Computed values

1. monoclinic LaY₃S₆ in P2₁/m: DFT-r2SCAN Δa/a_0 in percent at a ΔV/V_0 of 1% 0.37, Δb/b (%) per 1% ΔV/V 0.35, Δc/c (%) per 1% ΔV/V 0.26
2. orthorhombic Cu₃AsSe₂S₂(100) slab in Fmm2, top layer CuAsSe₂, then Cu₂S₂: DFT-r2SCAN work function 5.57 eV
3. tetragonal AgGaSiS₄ in I-4, antisite Ga on the Si sublattice (GaSi), Δμ at the growth limit of lowest defect ΔH_f: r²SCAN with HSE06 band edges (remark: further charges may be stable) formation energy with the Fermi level at midgap -0.07 eV
4. hexagonal Ca₃ZnAl₃Ge₂ in P-62m: DFT-r2SCAN germanium 4p occupation number per atom 3.6, mean energy of the filled germanium 4p states measured from the Fermi level -2.51 eV
5. monoclinic Tl₃La₂CeS₆ in C2/m: r²SCAN+rVV10 effective mass of electrons 8.70 m_0
6. orthorhombic Mg(NH₃)₂Br₂ in Pnma: r²SCAN+rVV10 theoretical E_g^dir 4.88 eV
7. orthorhombic Ta₃P₅ in Cmcm, +3% isotropic strain within the (010) plane: DFT-r2SCAN lowest optical phonon frequency at Γ (imaginary shown as negative) -54.54 cm⁻¹
8. monoclinic FrCu₂ICl₂ in P2₁/m: r²SCAN+rVV10 E_above_hull 0.0 meV per atom, theoretical density 5.37 g cm⁻³, DFT+SOC formation energy -1.053 eV/atom
9. tetragonal SrZn₂Bi₂ in I4/mmm: r²SCAN+rVV10 bandgap calculated with spin–orbit coupling (SOC) 0.00 eV
10. orthorhombic SrMgSi in Pnma: optPBE-vdW atomic volume 25.5 Å³ per atom
11. ScNiCu in Cmcm: anisotropic Eliashberg theory in r²SCAN superconducting transition temperature from anisotropic Eliashberg theory in r2SCAN, including any correction for spin-orbit coupling 0.0 K
12. amorphous Ta75N25: DFT-r2SCAN (remark: a learned potential made the glass; some cells are partly ordered) mass per unit volume 15.2 g cm⁻³